Cs2K2Ti3F12 (C2/m) by r2SCAN+U (remark: the magnetic order is undecided) => largest site-resolved magnetic moment 1.43 Bohr magnetons, saturation magnetic polarisation J<sub>s</sub> 0.15 T, min(E<sub>non</sub>-FM) − E<sub>FM</sub> 0.0 meV per magnetic atom
CHf<sub>2</sub>N (R-3m, rhombohedral) by DFT (PBEsol) => intrinsic resistivity at 300 K 10 μΩ·cm